DFT results

tetragonal Cu1 Si1 Y1 (P4/nmm, No. 129) by PBEsol => elastic constant C33 169.4 GPa, elastic constant C44 65.01 GPa, Drude plasma energy (mean over directions) 3.059 eV, Drude plasma energy (in the basal plane) 3.486 eV, Drude plasma energy (along c) 1.938 eV, resistivity times mean free path, ρλ (mean over directions) 22.67 10⁻¹⁶ Ω m²
hexagonal Li5 Ni1 (P-62m, No. 189) by PBEsol => elastic constant C33 55.12 GPa, elastic constant C44 9.73 GPa, Poisson's ratio (Hill average) 0.344, longitudinal speed of sound in a polycrystal 4.686 km/s, transverse speed of sound in a polycrystal 2.287 km/s, elastic Debye temperature 309.6 K